First-principles data

Compound  Space group  Functional  Remark  Result
Hg3SSeTe  P3m1  SevenNet-0 (machine-learned potential)  -  unit-cell volume 189.1 Å³; number of formula units Z 1; volume per atom 31.52 Å³
intermetallic W2Rh3Zn  P4/mmm  r2SCAN  -  unit-cell volume (Z = 1) 85.25 Å³
zinc-blende CdS  -  MACE-MPA-0+D3(BJ) (machine-learned potential)  -  unit-cell volume (8 atoms) 202.5 Å³
Mg2VO4 (magnesium vanadium oxide)  C2/m  HSE12  -  unit-cell volume 156.8 Å³; number of atoms in the cell 14
RuCoSi2 (ruthenium cobalt silicide)  P2_1  PET-OMat-S (machine-learned potential)  -  unit-cell volume 97.05 Å³; number of formula units Z 2; volume per atom 12.13 Å³
RbY3In2Se6 (rubidium yttrium indium selenide)  P-1  r²SCAN+rVV10  -  unit-cell volume (Z = 1) 350.0 Å³; volume per atom 29.17 Å³
intermetallic TiPd3Zn2  P4/mmm  r2SCAN  -  unit-cell volume (6 atoms) 86.54 Å³; volume per atom 14.42 Å³
Sc4GeSe3  I4/mmm  r2SCAN  -  unit-cell volume 328.6 Å³; number of formula units Z 2
Pt5GaAs (platinum gallium arsenide)  P4/mmm  PET-OMat-S (machine-learned potential)  -  unit-cell volume 113.0 Å³; number of formula units Z 1; volume per atom 16.15 Å³
SrGeTi2O6  P4mm  MACE-MPA-0 (machine-learned potential)  doubtful: it relaxed to a cell whose proportions differ from the given one's by over 8%  unit-cell volume (10 atoms) 141.1 Å³
10H-SiC  P3m1  r2SCAN  -  unit-cell volume 206.5 Å³; number of atoms in the cell 20
HgGaSbTe  R3m  HSEsol  -  unit-cell volume (hexagonal axes) 369.4 Å³; number of formula units Z 3
filled skutterudite CeOs4P12  -  PBE  -  unit-cell volume 535.2 Å³; number of atoms in the cell 34; volume per atom 15.74 Å³
intermetallic Pd3CuGa2  P4/mmm  r2SCAN  -  unit-cell volume 84.09 Å³; number of formula units Z 1
CsCl-type FeCo  -  MACE-MPA-0 (machine-learned potential)  -  unit-cell volume (2 atoms) 23.32 Å³; volume per atom 11.66 Å³
Y2In3Ga3N8 (yttrium indium gallium nitride)  P3m1  PBEsol  -  unit-cell volume 231.9 Å³; number of formula units Z 1